Within r²SCAN, GaIn2 (space group P-3m1, no. 164) is found to have a cell volume (3 atoms) of 70.92 Å³.
Within HSE, Ba2Y2Zn3Ag5 (space group P1, no. 1) is found to have a volume of the unit cell of 304.0 Å³ and a number of atoms in the cell of 12.
In2Al2P3As (space group R3m) was studied in GGA-PBEsol, where its cell volume V (hexagonal axes) equals 562.7 Å³ and its number of formula units Z equals 3.
Within r²SCAN, K2IBr3 (space group C2/m, no. 12) is found to have a cell volume V of 489.0 Å³ and a number of formula units Z of 2.
PbBi12O20 (space group I23, no. 197) was studied in r²SCAN, where its cell volume V (Z = 2) equals 1091 Å³.
LuYCu2Te4 (space group P2/m, no. 10) was studied in r2SCAN+rVV10, where its unit cell volume equals 217.8 Å³ and its number of formula units Z equals 1.
Within r²SCAN, Zn2GeSiSb2As2 (space group C2, no. 5) is found to have a unit cell volume of 398.6 Å³, a number of formula units Z of 2 and a volume per atom of 24.91 Å³.
Within r²SCAN, RuSiO4 (space group P1, no. 1) is found to have a cell volume V of 813.6 Å³ and a number of formula units Z of 12.
Ti2MoRu (space group P4/mmm, no. 123) was studied in GGA-PBE, where its cell volume (4 atoms) equals 61.33 Å³.
Within EAM (force field), TiTaCoAl5 (space group P4/mmm) is found to have a volume of the unit cell (8 atoms) of 128.3 Å³.
linzhiite (FeSi2) was studied in WC, where its conventional cell volume (Z = 1) equals 37.10 Å³.
Cs3GaSe3 (space group P21/c) was studied in r2SCAN+rVV10, where its unit-cell volume equals 1035 Å³ and its number of atoms in the cell equals 28.
B2 CuZr was studied in PET-MAD-S 1.6 (machine-learned potential), where its volume of the unit cell (2 atoms) equals 34.49 Å³ and its volume per atom equals 17.24 Å³.
Within r²SCAN, CaZn2Sb2 (space group P-3m1, no. 164) is found to have a unit-cell volume (5 atoms) of 127.5 Å³.
Within GGA-PBEsol, TaNiRh (space group C2, no. 5) is found to have a unit cell volume of 83.33 Å³ and a number of atoms in the cell of 6.
Within r²SCAN, Cd3Hg2S3Se2 (space group C2, no. 5) is found to have a volume of the conventional unit cell of 539.5 Å³ and a number of formula units Z of 2.
Within optB88-vdW, GeBi2Te4 (space group I-4m2, no. 119) is found to have a unit cell volume (14 atoms) of 489.3 Å³.
Within r2SCAN+D4, Sm2Mn3Sb4S12 (space group C2/m, no. 12) is found to have a cell volume V (42 atoms) of 910.1 Å³.
Within r²SCAN, LiSrSb (space group P63/mmc, no. 194) is found to have a volume of the conventional unit cell (6 atoms) of 169.5 Å³.
SnSi2 (space group P-3m1, no. 164) was studied in GFN1-xTB (tight binding), where its cell volume equals 150.3 Å³ and its number of formula units Z equals 2.
CO2-V was studied in GAM, where its cell volume V equals 92.52 Å³, its number of formula units Z equals 4 and its volume per atom equals 7.710 Å³.
Within GGA-PBEsol, InGa2NPAs (space group P1, no. 1) is found to have a unit-cell volume (12 atoms) of 227.6 Å³ and a volume per atom of 18.97 Å³.
Within MACE-MPA-0 (machine-learned potential), CuZrP2 (space group P4/nmm, no. 129) is found to have a cell volume V (Z = 2) of 120.1 Å³.
Cd3SnS2Se2 (space group Cmmm, no. 65) was studied in rev-vdW-DF2, where its unit cell volume equals 373.6 Å³, its number of formula units Z equals 2 and its volume per atom equals 23.35 Å³.
Within r2SCAN+SOC, AgNS3 (space group R3m, no. 160) is found to have a cell volume (hexagonal axes, 15 atoms) of 300.3 Å³.
Na2PdH3 (space group Cmmm) was studied in HSE, where its unit cell volume (Z = 4) equals 352.1 Å³.
Within GGA-PBEsol, Hf2SnGeO8 (space group I-4m2, no. 119) is found to have a volume of the unit cell of 294.9 Å³ and a number of atoms in the cell of 24.
Within GGA-PBEsol, NaOsO3 (space group R-3c) is found to have a unit cell volume (hexagonal axes) of 325.0 Å³ and a number of formula units Z of 6.
BaLa3Ni2O8 (space group Amm2, no. 38) was studied in r2SCAN+U, where its unit cell volume equals 382.2 Å³, its number of formula units Z equals 2 and its volume per atom equals 13.65 Å³.
Within PET-OMAD-S (machine-learned potential), In2S2Te (space group I41md, no. 109) is found to have a unit cell volume of 617.8 Å³ and a number of formula units Z of 4.
Within PET-OMat-S (machine-learned potential), Al2Cu (space group P-3m1, no. 164) is found to have a volume of the conventional unit cell of 43.96 Å³ and a number of atoms in the cell of 3.
Pb2SbBr (space group R-3m) was studied in r²SCAN, where its cell volume (hexagonal axes, Z = 3) equals 406.4 Å³.